With r²SCAN+rVV10, we obtain for C14H20BN in P2_1/m a mean Bader atomic volume of carbon of 9.2 Å^3, a mean Bader atomic volume of hydrogen of 6.8 Å^3, a mean Bader atomic volume of boron of 2.2 Å^3 and a mean Bader atomic volume of nitrogen of 11.7 Å^3.

Calculations on a B1 F5 Ni1(100) slab in C2/c (outermost layer F, subsurface NiBF3, from the bulk band edges) with r²SCAN+U yield an E_vac − E_CBM of 3.91 eV.

Calculations on the barium magnesium arsenide BaMg2As2 in I4/mmm with r²SCAN+rVV10 yield a bulk modulus B_0 of 46 GPa.

With r²SCAN, we obtain for Hf4RhPd intermetallic in Cmmm an unscreened Drude plasma frequency ħω_p of 4.44 eV, a smallest eigenvalue of the unscreened plasma frequency tensor of 4.25 eV, a lowest bulk plasmon energy of 15.82 eV, a negative of the ratio of the real to the imaginary part of the permittivity at 633 nm of 0.03, a solar energy absorption of an opaque layer of 41 % and a daylight transmittance of a 10 nm film of 21 %.

With r²SCAN, we obtain for the gadolinium bismuth oxide Gd3BiO7 in Cmcm a percent a-axis strain at 1% volumetric strain of 0.39, a Δb/b (%) per 1% ΔV/V of 0.32 and a per cent change in c-axis length for a unit-cell volume change of 1 per cent of 0.29.

With r²SCAN, we obtain for B12 H12 Rb2 in Fm-3 an electronic contribution to the dielectric constant of 2.49, an ionic part of the relative permittivity of 1.40, a refr. index of 1.58, a n_max − n_min of 0.000, a sub-bandgap reflectance of 0.050 and an electronic polarizability of 25.3 Å³ per formula unit.

With the learned potential PET-MAD, at its own relaxed structure and not DFT's, we obtain for the lanthanum titanium oxide La3TiO6 in Cm a volume V after geometry optimisation with a machine-learned force field of 15.09 Å³/atom, a formation energy from a machine learning potential at its own optimized geometries of -3.507 eV/atom and a ΔE_MLIP vs. competing phases (all phases MLIP-relaxed) of 97 meV per atom.

Calculations on the manganese gold silicide MnAuSi2 in Pmma with r²SCAN yield a calculated density of 6.99 g/cm³, an E_hull (compound itself excluded from the hull) of 82 meV per atom, a cohesive energy per atom of 4.12 eV/atom and an electronic density of states at the Fermi level N(E_F) of 0.24 per eV per atom.

Calculations on a missing N atom next to a H interstitial defect in wurtzite AlN with r²SCAN (remark: the atom fills the vacancy) yield a metastable (2+/+) CTL above the VBM of 2.81 eV.

With GGA-PBEsol, we obtain for Zr2Al in I4/mmm a basal-plane ρλ of 8.835 10⁻¹⁶ Ω m² and a (ρλ)_c of 18.40 10⁻¹⁶ Ω m².

With r²SCAN, we obtain for a random alloy of Ga0.933B0.067N in P63mc a ΔH_f of -0.64 eV/atom.

Calculations on amorphous Ge39Se54Te7 with r²SCAN+rVV10 (remark: a learned potential made the glass; this method failed its lab check; its conductivities tend to be low) yield a thermal conductivity at room temperature from Allen-Feldman theory of 0.157 W/m·K and a coefficient of thermal diffusivity at room temperature of 0.118 mm²/s.